r2SCAN+rVV10 predicts that C₄H₁₆Cl₆N₂Sn in Pnnm has an energy above hull of 66 meV/atom, a cohesive energy of 3.62 eV/atom, a density of 1.94 g/cm³ and a formation energy with spin-orbit coupling of -0.549 eV/atom. r2SCAN gives Co₈Y₃Zr in R3m a resistivity times mean free path along worst axis of 19.3 ×10⁻¹⁶ Ω m² and a spin polarisation of current of 32 %. r2SCAN with HSE06 band edges gives a silicon vacancy in Mg₃N₄SiSr in I4₁/a a zero phonon line (electron capture at charge -1) of 1.90 eV, a relaxation energy (electron capture at charge -1) of 0.59 eV, a mean phonon energy (electron capture at charge -1) of 51 meV, a lower bound on the Huang Rhys factor (electron capture at charge -1) of 11.5, a classical barrier to nonradiative capture (electron capture at charge -1) of 0.72 eV and an emission peak if radiative (electron capture at charge -1) of 1.30 eV. r2SCAN+rVV10 with HSE06 band edges gives Fe on Zn's site in ZnSiSb2 in I-42d a transition level above valence band (0/-1) of 0.46 eV and a transition level below conduction band (0/-1) of 0.71 eV. r2SCAN gives InMg₂Rh₃ in P4/mmm a reflectance (450 nm) of 51 %, a reflectance (550 nm) of 55 %, a reflectance (633 nm) of 54 % and a reflectance (650 nm) of 55 %. r2SCAN+rVV10 gives Al₀.₇₄Si₀.₂₆O₁.₃₇₅N₀.₁₇ glass (remark: a learned potential made the glass; this method failed its lab check; its conductivities tend to be low) a Allen-Feldman thermal conductivity at 300 K of 1.33 W/(m K) and a thermal diffusivity at 300 K of 0.580 mm²/s. r2SCAN gives BiPd₉Sb₂ in P4/mmm a nearest neighbours (Pd–Sb) of 2.82 Å, a nearest neighbours (Pd–Pd) of 2.83 Å and a nearest neighbours (Pd–Bi) of 2.87 Å. r2SCAN with HSE06 band edges gives an aluminum-for-germanium substitution in ordered BeGeAs₁.₅P₀.₅ in C2 a transition level above valence band (0/-1) of 0.04 eV and a transition level below conduction band (0/-1) of 1.29 eV. r2SCAN gives AuSb in Fm-3m an energy of formation of -0.02 eV/atom. r2SCAN+rVV10 with HSE06 band edges gives Sc(0001) on Sc2O3(110) (bixbyite structure) an electron barrier of 1.01 eV. vdW-DF predicts that Ir₅Ni in P4/mmm (+2% biaxial strain in the (110) plane) has a density of states within about 0.2 eV of the Fermi level of 1.272 states/eV per atom, an energy relative to the unstrained cell of 15.55 meV/atom and a mean in-plane stress, positive in tension of 8.285 GPa. r2SCAN gives Sc4NbZn5 in P4/mmm a states at the Fermi level of 0.66 per eV per atom. r2SCAN gives the 193Ir Mössbauer resonance in IrNiSi₂Y in I-4m2 an isomer shift against Ir metal (Ir) of 0.44 mm/s. r2SCAN+rVV10 predicts that Ba6Sn2OS in Fm-3m has a permittivity at 633 nm (ε1) of 6.5 and a permittivity at 633 nm (ε2) of 14. r2SCAN+U gives AgCaFeLaO₆ in Pc a calculated band gap of 0.70 eV. r2SCAN gives AsBrO₈P₂ in C2/m a mean Bader charge (As) of 3.10 e, a mean Bader charge (P) of 3.90 e, a mean Bader charge (Br) of 0.52 e and a mean Bader charge (O) of -1.43 e. r2SCAN+rVV10 gives C19H15OP in P-1 an energy above hull of 209 meV/atom, a cohesive energy of 5.23 eV/atom and a density of 1.36 g/cm³. HSE06 gives SSe₂Ta₂ in P2₁/m a calculated band gap of 0.00 eV. r2SCAN predicts that a Ca₂MgMoO₆(010) slab in P2₁/c (O-terminated, with O beneath, from the bulk band edges) has a surface electron affinity of 4.28 eV. r2SCAN gives the 121Sb Mössbauer spectrum of SrSbF7 in P-1 an isomer shift against InSb (Sb) of 10.15 mm/s, a quadrupole coupling (Sb) of 2.52 mm/s, a field gradient Vzz (Sb) of -5.76 ×10²¹ V/m² and a field gradient's asymmetry (Sb) of 0.16. r2SCAN+rVV10 predicts that Cu(111) [Fm-3m] on top of ThSe₂(001) [Pnma] (remark: this method failed a lab check: work of separation) has a work of separation of 1.48 J/m². r2SCAN+rVV10 gives rock-salt TbTe a ratio of the second-greatest to the greatest of the three principal plasma energies of 1, a share of sunlight that a flat surface absorbs of 41 %, a transmittance of daylight through a film 10 nm thick of 74 %, a plasmonic quality −ε1/ε2 at 633 nm of 0.74, a reflectance at 633 nm of 47 % and a contrast of the reflectance between polarisations at 633 nm of 0 points. r2SCAN gives Y4MnGa12 in Im-3m a bulk modulus of 81 GPa. r2SCAN+rVV10 predicts that CaGeLi₂O₄ in I-42m has an energy of formation of -2.50 eV/atom. r2SCAN + SOC gives p-type transport in Al₄P₆S₁₈ in C2 a Seebeck coefficient at 900 K (doping 1e+18 per cm³) of 776 μV/K, a Seebeck coefficient at 900 K (doping 1e+19 per cm³) of 578 μV/K, a Seebeck coefficient at 900 K (doping 1e+20 per cm³) of 380 μV/K and a Seebeck coefficient at 900 K (doping 1e+21 per cm³) of 185 μV/K. r2SCAN+rVV10 predicts that amorphous Si79Ca21 oxide (remark: a learned potential made the glass) has an electronic dielectric constant of 2.34 and a static dielectric constant of 5.55. r2SCAN predicts that KEu(NH2)3 in P21/c has a nearest neighbours (N–H) of 1.02 Å, a nearest neighbours (Eu–N) of 2.56 Å and a nearest neighbours (K–N) of 2.97 Å. HISS gives Ag₂BaPbZn in Imm2 a density of states within about 0.2 eV of the Fermi level of 0.308 states/eV per atom. r2SCAN gives LaN₂Sr in C2/m a field gradient Vzz (Sr) of 2.65 ×10²¹ V/m², a field gradient's asymmetry (Sr) of 0.60, a quadrupole coupling size (Sr) of 19.5 MHz, a highest NQR line (Sr) of 3.16 MHz, a field gradient Vzz (La) of -24.3 ×10²¹ V/m² and a field gradient's asymmetry (La) of 0.31. PBEsol gives HfInSc₂ in P4/mmm an elastic Debye temperature of 301.1 K. r2SCAN gives Mn₂Ni in Immm an energy of formation of -0.20 eV/atom. r2SCAN predicts that Sr2ZnN2 in I4/mmm has a vibrational free energy (50 K) of 46 meV/atom, a vibrational free energy (100 K) of 43 meV/atom, a vibrational free energy (200 K) of 27 meV/atom, a vibrational free energy (298 K) of 3 meV/atom, a vibrational free energy (600 K) of -113 meV/atom and a vibrational free energy (1000 K) of -325 meV/atom.